1. Ba(OCN)I [Pnma], holes: r2SCAN + SOC peak relaxation-time-normalized power factor at 300 K 7.2 ×10¹⁰ W/(m K² s), peak relaxation-time-normalized power factor at 600 K 10 ×10¹⁰ W/(m K² s), peak relaxation-time-normalized power factor at 900 K 12 ×10¹⁰ W/(m K² s)
2. Mg₂Pt₃Si₂ [R3m, No. 160]: DFT-r2SCAN λ_dip (reflectance) 400 nm, dip reflectance 34 %
3. Cs₅NiO₄ [P2₁/c, No. 14]: r2SCAN+U volumetric mass density 4.48 g/cm³, decomposition energy ΔE_d (compound minus competing phases) 43 meV per atom
4. Y3ScO6 [Cmc21]: DFT-r2SCAN electron Fröhlich coupling constant 5.64, Fröhlich electron-phonon coupling parameter for holes 5.18, polaronic binding energy of a hole 393 meV, average energy of the polar longitudinal-optic modes 70 meV